First-principles data

Vac_Ti (q = 0) (site 3 of 3) in Ti₃VSi₂Ge₂ (Pmmm) (32-atom host supercell) was studied in DFT-LDA, where its near-Fermi-level density of states (DOS, window half-width ≈ 0.4 eV) equals 0.709 states/eV per atom.
Within HISS, Bᵢ (q = 0) in Ti₂Ni₉Sb (P4/mmm) (48-atom host supercell) is found to have a near-Fermi-level density of states (DOS, window half-width ≈ 0.4 eV) of 0.309 states/eV per atom.
Within rev-vdW-DF2, Ge₃Bi₂Te₆ (R3m) is found to have a near-Fermi-level density of states (DOS, window half-width ≈ 0.4 eV) of 0.228 states/eV per atom.
Br substituting for S (4-fold site) in V3S4 (P63/m) (12.5% Br) was studied in GGA-PBEsol, where its near-Fermi-level density of states (DOS, window half-width ≈ 0.4 eV) equals 0.555 states/eV per atom.
Within mBEEF, Ba₂Mg₄CoPt (Amm2) (1:1 superlattice) is found to have a near-Fermi-level density of states (DOS, window half-width ≈ 0.4 eV) of 0.562 states/eV per atom, a spin polarisation near the Fermi level of -5.60 % and a largest on-site spin moment of 1.669 μB.
Within r2SCAN+SOC, a neutral C vacancy (site 3 of 5) in NbWSi3C5 (P3m1) (40-atom cell) is found to have a near-Fermi-level density of states (DOS, window half-width ≈ 0.4 eV) of 0.316 states/eV per atom.
Within vdW-DF2, Fe5PdNi6 (Cmmm) is found to have a near-Fermi-level density of states (DOS, window half-width ≈ 0.4 eV) of 0.961 states/eV per atom, a spin polarisation near the Fermi level of -33.42 % and a largest on-site spin moment of 2.619 μB.
Cr_Ge in Zr₅Ge₃ (P6₃/mcm) (16.7% Cr-doped) was studied in HSE, where its near-Fermi-level density of states (DOS, window half-width ≈ 0.4 eV) equals 0.485 states/eV per atom.
MgMnPd₂ (R-3m) was studied in HSE12s, where its near-Fermi-level density of states (DOS, window half-width ≈ 0.4 eV) equals 0.327 states/eV per atom and its largest on-site spin moment equals 4.637 μB.
Within optB86b-vdW, TiHg (P4/mmm) is found to have a near-Fermi-level density of states (DOS, window half-width ≈ 0.4 eV) of 1.139 states/eV per atom, a spin polarisation near the Fermi level of -9.07 % and a largest on-site spin moment of 0.434 μB.
TaV (P4/mmm) (3:3 superlattice) was studied in GGA-PBEsol, where its near-Fermi-level density of states (DOS, window half-width ≈ 0.4 eV) equals 1.435 states/eV per atom, its direction-averaged Drude plasma frequency equals 6.989 eV, its ω_p (basal plane) equals 7.487 eV, its c-axis unscreened plasma energy equals 5.869 eV, its bulk resistivity × MFP, directional mean equals 4.695 10⁻¹⁶ Ω m² and its basal-plane ρλ equals 3.957 10⁻¹⁶ Ω m².
Within r²SCAN, La₃Y₃InGa₂Ge₃ (C2) ((001)-plane biaxial strain: +3%) is found to have a near-Fermi-level density of states (DOS, window half-width ≈ 0.4 eV) of 0.704 states/eV per atom, an E_strained − E_unstrained of 19.60 meV/atom and an average in-plane stress (tensile positive) of 3.720 GPa.
Ag_Pd (12-fold site) in Pd₅Al₂ (C2/c) (1 of 20 replaced) was studied in HSE, where its near-Fermi-level density of states (DOS, window half-width ≈ 0.4 eV) equals 0.264 states/eV per atom.
Within DFT-LDA, NbRe3Se6Te2 (P3m1) is found to have a near-Fermi-level density of states (DOS, window half-width ≈ 0.4 eV) of 0.791 states/eV per atom.
Ag₂AuSn (P3m1) was studied in GGA-PBEsol, where its near-Fermi-level density of states (DOS, window half-width ≈ 0.4 eV) equals 0.314 states/eV per atom.
Sr₂NiTaO₆ (I4/m) was studied in HSE, where its near-Fermi-level density of states (DOS, window half-width ≈ 0.4 eV) equals 0.003 states/eV per atom and its largest on-site spin moment equals 0.918 μB.